DFT results

We ran PBEsol+SOC on PaPt3 (P63/mmc, #194) and found that its ħΩ_p is 3.1 eV, its ⟨v_F²⟩^(1/2) is 0.36 ×10⁶ m/s, its electron–phonon coupling-weighted log-average phonon energy ħω_log is 10 meV, its Allen–Dynes root-mean-square phonon frequency ω2 is 12 meV, its EPC constant λ × second moment of the phonon energy ⟨ω²⟩ is 39 meV² and its phonon energy ħω where cumulative λ(ω) reaches λ/2 is 9.9 meV.